According to r²SCAN, Ge3Si3C2 [#6] ((001)-plane biaxial strain: +0.5%) has a longest C–X distance (X = first-shell neighbor) of 1.581 angstrom and a perpendicular strain ε_⊥ along the (001) normal of -0.343 %.